Computed values

At the r²SCAN level, NbMoRh6 [P4/mmm] shows a mean Bader basin volume (Nb) of 12.0 Å³, a mean Bader basin volume (Mo) of 12.6 Å³ and a mean Bader basin volume (Rh) of 14.9 Å³.

According to r²SCAN, GaZnPd2Ca2 [Ibam] has a mean Bader basin volume (Ca) of 15.3 Å³, a mean Bader basin volume (Pd) of 31.8 Å³, a mean Bader basin volume (Zn) of 16.0 Å³ and a mean Bader basin volume (Ga) of 16.6 Å³.

At the r²SCAN level, IrRuTi2 [P4/mmm] shows a mean Bader basin volume (Ti) of 9.0 Å³, a mean Bader basin volume (Ru) of 19.0 Å³ and a mean Bader basin volume (Ir) of 21.6 Å³.

At the r²SCAN level, Pb6O(BO3)3F [Pbcm] shows a mean Bader basin volume (Pb) of 25.2 Å³, a mean Bader basin volume (B) of 1.7 Å³, a mean Bader basin volume (O) of 15.3 Å³ and a mean Bader basin volume (F) of 20.1 Å³.

According to r²SCAN, PtRhY2 [Pmc21] has a mean Bader basin volume (Y) of 15.3 Å³, a mean Bader basin volume (Rh) of 26.8 Å³ and a mean Bader basin volume (Pt) of 28.8 Å³.

At the r²SCAN level, FeNb4C2S4 [P2/m] shows a mean Bader basin volume (Fe) of 10.3 Å³, a mean Bader basin volume (Nb) of 11.7 Å³, a mean Bader basin volume (C) of 11.9 Å³ and a mean Bader basin volume (S) of 20.9 Å³.

At the r²SCAN level, Al3ZnSc12 [P4/mmm] shows a mean Bader basin volume (Sc) of 15.9 Å³, a mean Bader basin volume (Zn) of 34.2 Å³ and a mean Bader basin volume (Al) of 36.7 Å³.

At the r²SCAN level, Rh2VMg [P4/mmm] shows a mean Bader basin volume (Mg) of 5.1 Å³, a mean Bader basin volume (V) of 9.5 Å³ and a mean Bader basin volume (Rh) of 21.0 Å³.